Calculated properties

| crystal | symmetry | functional | magnetic moment [μB per formula unit] |
|---|---|---|---|
| Zr5BN4 | C2/m | r²SCAN | 0.00 |